DFT results

With Boltzmann equation in PET-OMat, on a structure that the potential relaxed and DFT didn't, with Y's mass set to 45, we obtain for Dy1 O2 Se1 Y1 (P$\bar{3}$m1) (temperature: 300, mass of: Y, mass: 45.0) a direction-averaged lattice thermal conductivity κ$_{lat}$ at room temperature from the phonon BTE with a machine learning potential and one element's atomic mass altered of 8.76 W/mK, a largest principal value of the MLIP-BTE lattice thermal conductivity tensor at room temperature after mass substitution on one element of 10.81 W/mK, a Boltzmann-transport lattice thermal conductivity κ$_{l}$ along the poorest-conducting direction at room temperature from a machine-learned force field after mass substitution on one element of 4.66 W/mK, a lattice thermal conductivity anisotropy ratio κ$_{max}$/κ$_{min}$ at room temperature (BTE, machine-learned potential, one element's mass changed) of 2.32, a directionally averaged lattice thermal conductivity of the isotopically pure crystal at room temperature from the Boltzmann transport equation using a machine-learned interatomic potential, with a modified mass for one element of 9.14 W/mK and a MLIP-BTE average phonon linewidth normalized by frequency at room temperature with mass substitution on one element of 1.2 %.